DFT results

Task: estimate the r²SCAN result for orthorhombic zirconium rhodium carbide (Zr3RhC) [Cmcm].
Answer: E_above_hull 30 meV per atom, cohesive energy per atom 6.79 eV per atom, density of states at the Fermi energy 0.91 per eV per atom, unenhanced Sommerfeld coefficient γ 10.70 mJ/(mol K²) and density ρ 7.44 g/cm³

Task: estimate the r²SCAN result for tetragonal Y8Ge5Bi [I-4].
Answer: E_above_hull 26 meV per atom, cohesive energy per atom 4.89 eV per atom, density of states at the Fermi energy 0.50 per eV per atom, unenhanced Sommerfeld coefficient γ 16.7 mJ/(mol K²), density ρ 5.96 g/cm³ and ΔE_f with SOC -0.983 eV per atom